Crystal  Symmetry  Case  Theory  Result  experiment
Ga7N3Sb4  R3  -  AM05  computed energy gap 0.00 eV  -
tetragonal Nd$_{10}$S$_{19}$  #86  point defect Vac$_\text{Nd}$, site 8g at 0.06 0.15 0.9, in the growth that favours it most  r2SCAN with HSE06 band edges  formation energy (E$_{F}$ = E$_{g}$/2) 2.08 eV  -
tetragonal ordered Cd$_{0.5}$Zn$_{0.5}$Te  #115  point defect Li$_\text{Zn}$, in the growth that favours it most  r2SCAN+rVV10 with HSE06 band edges  ΔE$_{f}$(q = 0) with the Fermi energy at the VBM 0.80 eV; ΔE$_{f}$(q = -1) with the Fermi energy at the VBM 0.86 eV  -
cubic K$_{2}$BaAs$_{6}$  #205  -  HSE06 hybrid DFT  ΔE$_{f}$ -0.44 eV per atom  -
trigonal MgAs$_{2}$O$_{6}$  #162  -  SevenNet-l3i5 (machine-learned potential)  min. optical phonon freq. at Γ (imag. as negative) 168.0 cm-1  -
monoclinic KH$_{2}$PO$_{4}$  #4  -  r2SCAN meta-GGA  band gap E$_{g}$ neglecting spin-orbit coupling (r2SCAN) 6.14 eV  KH2PO4 (I-42d): band gap = 6.95 eV (298 K)
orthorhombic La$_{6}$Zn$_{5}$Bi  #65  -  r2SCAN meta-GGA  La–Zn nearest-neighbor distance 3.14 angstrom; La–Bi nearest-neighbor distance 3.33 angstrom  -
CdZn4Se5  R3m  -  r2SCAN shifted to the HSE06 gap  long-wavelength index of refraction 2.48; clamped-ion dielectric permittivity ε(∞) 6.14; index of refraction at 589 nm 2.72; birefringence in the long-wavelength limit 0.021; 589 nm birefringence 0.055; direct absorption onset at α = 1 μm⁻¹ 2.02 eV  -